formula & symmetry & method & remark & total magnetic moment per formula unit [μB] \\
\hline
tetragonal Fe3Pd2 & I4/mmm & r²SCAN & - & 9.31 \\
Ta4TiNbFe2 & P4/mmm & GGA-PBEsol & another spin order may be lower & 0.67 \\
B2 TiCo & Pm-3m & WC & - & 0.73 \\
Zr3Tc2Pd & P-3m1 & r²SCAN & - & 0.00 \\
MgVN2 & R-3m & HISS & other calculations of this phase find no net moment & 1.0 \\
orthorhombic CoCrAs2 & Pmn21 & PBEsol+SOC & - & 2.93 \\
Ba2WCuO6 & I4/mmm & BEEF-vdW & other calculations of this phase find no net moment & 0.96 \\
tetragonal Co2Pt2Cu3 & I4mm & r2SCAN+rVV10 & another spin order may be lower & 4.51 \\
Zr3O & P6/mmm & GGA-PBEsol & - & 0.00 \\
monoclinic CeY3S6 & P21/m & HSE06 & other calculations of this phase find no net moment & 1.0 \\
HfZr2VN4 & P4mm & LAK & another spin order may be lower & 2.36 \\
monoclinic PbP2N4 & Cm & r2SCAN+rVV10 & - & 0.00 \\
tetragonal LiAlSiO4 & I-4 & r²SCAN & - & 0.00 \\
rhombohedral K2CaMnI6 & R-3 & r2SCAN+U+rVV10 & - & 0.00 \\
trigonal AgCuCo & P3m1 & LAK & not the ground state & 1.84 \\
CrVCl4 & C2/c & r2SCAN+U & - & 0.00 \\
cubic V6OsGe & Pm-3 & r²SCAN & - & 0.00 \\
tetragonal Co2Cu & I4/mmm & RPBE & another spin order may be lower & 3.25 \\
scheelite-type ZrSiO4 & - & r²SCAN & - & 0.00 \\
orthorhombic GdMg11Si12O36 & Pmm2 & r2SCAN0 & the magnetic order is undecided & 8.00 \\
tetragonal Ba3TeO6 & I41/a & r2SCAN+rVV10 & - & 0.00 \\
tetragonal SrTa2O6 & P4/mmm & GGA-PBEsol & - & 0.00 \\
chalcopyrite CuInSe2 & - & r²SCAN & - & 0.00 \\
K2Li2Th3P4 & P-3m1 & r2SCAN+rVV10 & - & 0.00 \\
monoclinic K2Fe2ZnO4 & C2/c & PBE+U & - & 0.00 \\
monoclinic SmAgTe2 & P21/c & r2SCAN+rVV10 & 4f moments left out & 0.00 \\
cubic Ti4Nb4Ta4CoCu3 & P-43m & r²SCAN & another spin order may be lower & 1.01 \\
rhombohedral CoNiCu2 & R3m & SOGGA & - & 2.18 \\
triclinic K7Si3C32F21 & P1 & r2SCAN+rVV10 & - & 0.00 \\
cubic TiAuGa & F-43m & r²SCAN & - & 0.00 \\
HfZrCrN3 & I4mm & GGA-PBE & another spin order may be lower & 2.60 \\
monoclinic TiSbTe4 & Cm & r2SCAN+D4 & - & 0.00 \\